Simulation summary

r2SCAN+U gives rhombohedral Mn2InTaO6 (R3) an average volume per atom of 12 Å3/atom.
r2SCAN+rVV10 predicts that amorphous Hf0.7La0.23Al0.07O0.87N0.65 (remark: a learned potential made the glass) has a dielectric constant (electronic part) of 5.44 and a static dielectric constant κ of 24.8.
r2SCAN with HSE06 band edges predicts that a missing titanium atom (V_Ti) in hexagonal Mg2Ti3O8 (P63mc) has a full width at half maximum of the emission band at room temperature for electron capture at charge -3 of 0.68 eV.
PBEsol+D4 gives NS (P21/c) (remark: doubtful: a label or description may not fit the structure that was computed) a frequency of the lowest Γ-point optical mode (negative values denote imaginary frequencies) of 85.12 cm⁻¹.